First-principles data

CaSnS₂ (space group P4/mmm) / OFR2 / cell volume V (Z = 1): 92.82 Å³
Na₃TbTl₄ (space group R32) / r2SCAN / cell volume V (hexagonal axes): 629.0 Å³ / number of formula units Z: 3
V₄MoWNi₂ (space group Cmmm) / r2SCAN / cell volume V: 210.7 Å³ / number of atoms in the cell: 16 / volume per atom: 13.17 Å³
MgHgSi2P4 (space group I-4) / HSE06 / cell volume V (16 atoms): 334.7 Å³
CaC₂As₂ (space group P1̄) / r2SCAN / cell volume V: 1141 Å³ / number of formula units Z: 12
Cs₂In₂As₂O (space group C2/m) / PBEsol / cell volume V (14 atoms): 406.8 Å³
Ra₂ZnTeO₆ (space group Fm3̄m) / HSE06 / cell volume V: 564.8 Å³ / number of formula units Z: 4 / volume per atom: 14.12 Å³
PbBiAsSe₅ (space group P1̄) / HISS / cell volume V (16 atoms): 470.7 Å³ / volume per atom: 29.42 Å³
Ba2Ti5O9 (space group Pmm2) / r2SCAN+U / cell volume V: 198.9 Å³ / number of formula units Z: 1
TiSi₅N₈ (space group I4̄) / PBEsol / cell volume V: 281.7 Å³ / number of atoms in the cell: 28 / volume per atom: 10.06 Å³
ScNi₂Al (space group Pnma) / r2SCAN / cell volume V (16 atoms): 231.4 Å³
SrGeTeO₆ (space group P312) / SevenNet-l3i5 (machine-learned potential) / cell volume V: 126.0 Å³ / number of formula units Z: 1 / volume per atom: 14.00 Å³
NaLiTl2S4 (space group I-4m2) / r2SCAN / cell volume V: 345.6 Å³ / number of formula units Z: 2
RbPd₃AsTe₃ (space group R3m) / r2SCAN+rVV10 / cell volume V (hexagonal axes, Z = 3): 711.1 Å³
TaRu₅Al₄ (space group P4/mmm) / HSE06 / cell volume V: 137.1 Å³ / number of atoms in the cell: 10 / volume per atom: 13.71 Å³
bct Sn (space group I4/mmm) / r2SCAN / cell volume V (2 atoms): 54.21 Å³
AgZnTaO4 (space group I-4) / PBEsol / cell volume V (Z = 2): 226.5 Å³
Cu₃PSe₃S (space group Cm) / HSE06 / cell volume V (Z = 2): 319.4 Å³
HfTi2AlC4 (space group Pmmm) / r2SCAN / cell volume V (Z = 1): 85.63 Å³
AuCu₆In₂ (space group C2/m) / r2SCAN / cell volume V: 257.2 Å³ / number of formula units Z: 2
Mn7Cr (space group I4/mmm) / r2SCAN (remark: doubtful) / cell volume V (16 atoms): 206.4 Å³
YPdHgGe₂ (space group I4̄m2) / BEEF-vdW / cell volume V (10 atoms): 206.6 Å³
rhombohedral Bi2Se3 (space group R-3m) / r2SCAN+D4 / cell volume V (hexagonal axes, 15 atoms): 440.6 Å³
Cd₄SF₆ (space group P4₂/nmc) / r2SCAN / cell volume V: 341.4 Å³ / number of formula units Z: 2 / volume per atom: 15.52 Å³
Th2COTe (space group I-4m2) / r2SCAN+rVV10 / cell volume V (Z = 2): 221.2 Å³
ScYAl₂O₆ (space group R3) / PBEsol / cell volume V (hexagonal axes, Z = 3): 298.6 Å³
Ba₂AgAu (space group Amm2) / r2SCAN / cell volume V: 279.3 Å³ / number of atoms in the cell: 8
Mg₆Ga₃Si₂Ge (space group C2) / PET-OMat-S (machine-learned potential) / cell volume V: 474.1 Å³ / number of formula units Z: 2 / volume per atom: 19.75 Å³
SnGe₃Se₄ (space group Pm) / vdW-DF-cx / cell volume V: 196.4 Å³ / number of atoms in the cell: 8
ZrTiCoNiGe2 (space group Pm) / r2SCAN+rVV10 / cell volume V (12 atoms): 173.4 Å³ / volume per atom: 14.45 Å³
C₁₄H₁₄N₄O₆ (space group P1̄) / r2SCAN+rVV10 / cell volume V (38 atoms): 324.1 Å³
Ag5SbO4 (space group C2/m) / r2SCAN / cell volume V: 283.6 Å³ / number of formula units Z: 2